First-principles data

r2SCAN+rVV10 gives Cl8 Cs1 Ga2 In1 in P3̄, no. 147 a conventional cell volume (Z = 1) of 372.2 Å³ and a volume per atom of 31.02 Å³. DFT-r2SCAN predicts that Gd2 Ge1 Mn2 Si5 in Amm2, no. 38 has a conventional cell volume (20 atoms) of 336.2 Å³. WC gives As2 Co1 Rh1 in P2₁/m, no. 11 a conventional cell volume (Z = 2) of 115.7 Å³. revPBE gives O6 Pb2 Sn1 Ti1 in I4mm, no. 107 a conventional cell volume of 312.1 Å³ and a number of atoms in the cell of 20. MACE-MPA-0 (machine-learned potential) gives La1 Lu2 Nb1 O7 in Cmcm, no. 63 a conventional cell volume (44 atoms) of 595.2 Å³ and a volume per atom of 13.53 Å³. r2SCAN+D3(BJ)-ATM+SOC predicts that Cs1 H6 K1 Rb1 Rh1 in P3m1, no. 156 has a conventional cell volume (Z = 1) of 223.1 Å³. DFT-r2SCAN gives Hf1 N1 O3 Ta1 in P2₁, no. 4 a conventional cell volume (Z = 2) of 133.8 Å³. DFT-r2SCAN predicts that Ca1 In4 Sn1 in Cmcm, no. 63 has a conventional cell volume of 632.2 Å³ and a number of atoms in the cell of 24. DFT-PBEsol predicts that Bi1 K2 Nb1 O6 in Fm3̄m, no. 225 has a conventional cell volume of 541.7 Å³ and a number of formula units Z of 4. r2SCAN+D3(BJ) gives NaCl-type SrO a conventional cell volume (8 atoms) of 136.6 Å³. MACE-MPA-0 (machine-learned potential) predicts that Ba1 Fe2 I2 P2 in Immm, no. 71 (remark: doubtful: it relaxed to a cell whose proportions differ from the given one's by over 8%) has a conventional cell volume (Z = 2) of 422.7 Å³ and a volume per atom of 30.19 Å³. DFT-r2SCAN gives MgBeF4 in I41/amd a conventional cell volume of 230.9 Å³, a number of formula units Z of 4 and a volume per atom of 9.620 Å³. DFT-PBEsol predicts that Cs1 F6 K1 Zr1 in P312, no. 149 has a conventional cell volume (9 atoms) of 206.6 Å³. r2SCAN+D3(BJ)-ATM predicts that Br4 Cl2 F6 Ti3 in C2/m, no. 12 has a conventional cell volume of 715.6 Å³ and a number of formula units Z of 2. DFT-r2SCAN gives Ba1 Te3 in P4̄2₁m, no. 113 a conventional cell volume of 289.7 Å³ and a number of formula units Z of 2. DFT-r2SCAN predicts that Si8 Ti1 W3 in P4/mmm, no. 123 has a conventional cell volume of 162.2 Å³ and a number of formula units Z of 1.